DFT results

Compound; Symmetry; System; Theory; Remark; Result
BaAl2Si3O4N4; Cmc21; conduction electrons; r2SCAN+SOC; -; "Seebeck coefficient (1e+18 cm⁻³ doping, 300 K) -424 μV K⁻¹; Seebeck coefficient (1e+19 cm⁻³ doping, 300 K) -232 μV K⁻¹; Seebeck coefficient (1e+20 cm⁻³ doping, 300 K) -79 μV K⁻¹"
Zn3P2S8; P-4n2; conduction electrons; r2SCAN+SOC; -; "Seebeck coefficient (1e+18 cm⁻³ doping, 300 K) -529 μV K⁻¹; Seebeck coefficient (1e+19 cm⁻³ doping, 300 K) -333 μV K⁻¹; Seebeck coefficient (1e+20 cm⁻³ doping, 300 K) -151 μV K⁻¹"
ScAl2F9; P-3m1; electrons; HSE06+SOC; The electrons are so heavy that they may hop rather than move in bands, which the calculation assumes; "Seebeck coefficient (1e+18 cm⁻³ doping, 300 K) -879 μV K⁻¹; Seebeck coefficient (1e+19 cm⁻³ doping, 300 K) -680 μV K⁻¹; Seebeck coefficient (1e+20 cm⁻³ doping, 300 K) -482 μV K⁻¹; Seebeck coefficient (1e+21 cm⁻³ doping, 300 K) -283 μV K⁻¹"
Mg3Ta6O11; P-3m1; conduction electrons; r2SCAN+SOC; The undoped crystal's own electrons and holes change the coefficient by 10 μV/K or more up to 10¹⁹ per cm³ at 600 K and up to 10²⁰ at 900 K, and the second set's often at heavier doping and lower temperature too. Those values hang on the gap, and on giving electrons and holes the same relaxation time. r2SCAN usually makes a gap too narrow. HSE06 gives these bands a gap of 1.17 eV; "Seebeck coefficient (1e+18 cm⁻³ doping, 300 K) -644 μV K⁻¹; Seebeck coefficient (1e+19 cm⁻³ doping, 300 K) -447 μV K⁻¹; Seebeck coefficient (1e+20 cm⁻³ doping, 300 K) -252 μV K⁻¹; Seebeck coefficient (1e+21 cm⁻³ doping, 300 K) -76 μV K⁻¹"
olivine-type magnesium thioaluminate; -; positive charge carriers (holes); r2SCAN+SOC; -; "Seebeck coefficient (1e+18 cm⁻³ doping, 300 K) 671 μV K⁻¹; Seebeck coefficient (1e+19 cm⁻³ doping, 300 K) 473 μV K⁻¹; Seebeck coefficient (1e+20 cm⁻³ doping, 300 K) 278 μV K⁻¹; Seebeck coefficient (1e+21 cm⁻³ doping, 300 K) 108 μV K⁻¹"
BiAlBr6; P-1; positive charge carriers (holes); HSE06+SOC; -; "Seebeck coefficient (1e+18 cm⁻³ doping, 300 K) 668 μV K⁻¹; Seebeck coefficient (1e+19 cm⁻³ doping, 300 K) 470 μV K⁻¹; Seebeck coefficient (1e+20 cm⁻³ doping, 300 K) 276 μV K⁻¹; Seebeck coefficient (1e+21 cm⁻³ doping, 300 K) 101 μV K⁻¹"
half-Heusler TiPdSn; F-43m; electrons; r2SCAN+SOC; The undoped crystal's own electrons and holes change the coefficient by 10 μV/K or more up to 10¹⁹ per cm³ at 600 K and up to 10²⁰ at 900 K, and the second set's often at heavier doping and lower temperature too. Those values hang on the gap, and on giving electrons and holes the same relaxation time. HSE06 gives these bands a gap of 0.71 eV; "Seebeck coefficient (1e+18 cm⁻³ doping, 300 K) -599 μV K⁻¹; Seebeck coefficient (1e+19 cm⁻³ doping, 300 K) -402 μV K⁻¹; Seebeck coefficient (1e+20 cm⁻³ doping, 300 K) -210 μV K⁻¹; Seebeck coefficient (1e+21 cm⁻³ doping, 300 K) -68 μV K⁻¹"
buetschliite (K2Ca(CO3)2); -; conduction electrons; HSE06+SOC; -; "Seebeck coefficient (1e+18 cm⁻³ doping, 300 K) -448 μV K⁻¹; Seebeck coefficient (1e+19 cm⁻³ doping, 300 K) -255 μV K⁻¹; Seebeck coefficient (1e+20 cm⁻³ doping, 300 K) -95 μV K⁻¹; Seebeck coefficient (1e+21 cm⁻³ doping, 300 K) -40 μV K⁻¹"
PdSiSe3; C2/m; conduction electrons; r2SCAN+SOC; The undoped crystal's own electrons and holes change the coefficient by 10 μV/K or more up to 10¹⁸ per cm³ at 900 K, and the second set's often at heavier doping and lower temperature too. Those values hang on the gap, and on giving electrons and holes the same relaxation time. r2SCAN usually makes a gap too narrow; "Seebeck coefficient (1e+18 cm⁻³ doping, 300 K) -467 μV K⁻¹; Seebeck coefficient (1e+19 cm⁻³ doping, 300 K) -273 μV K⁻¹; Seebeck coefficient (1e+20 cm⁻³ doping, 300 K) -114 μV K⁻¹; Seebeck coefficient (1e+21 cm⁻³ doping, 300 K) -41 μV K⁻¹"
YScO3; P63/mmc; electrons; HSE06+SOC; -; "Seebeck coefficient (1e+18 cm⁻³ doping, 300 K) -631 μV K⁻¹; Seebeck coefficient (1e+19 cm⁻³ doping, 300 K) -433 μV K⁻¹; Seebeck coefficient (1e+20 cm⁻³ doping, 300 K) -235 μV K⁻¹; Seebeck coefficient (1e+21 cm⁻³ doping, 300 K) -58 μV K⁻¹"
AgAl5Se8; P-42m; conduction electrons; r2SCAN+SOC; -; "Seebeck coefficient (1e+18 cm⁻³ doping, 300 K) -345 μV K⁻¹; Seebeck coefficient (1e+19 cm⁻³ doping, 300 K) -186 μV K⁻¹; Seebeck coefficient (1e+20 cm⁻³ doping, 300 K) -98 μV K⁻¹; Seebeck coefficient (1e+21 cm⁻³ doping, 300 K) -41 μV K⁻¹"
SiAsSe3; R-3; conduction electrons; r2SCAN+SOC; -; "Seebeck coefficient (1e+18 cm⁻³ doping, 300 K) -572 μV K⁻¹; Seebeck coefficient (1e+19 cm⁻³ doping, 300 K) -375 μV K⁻¹; Seebeck coefficient (1e+20 cm⁻³ doping, 300 K) -188 μV K⁻¹; Seebeck coefficient (1e+21 cm⁻³ doping, 300 K) -62 μV K⁻¹"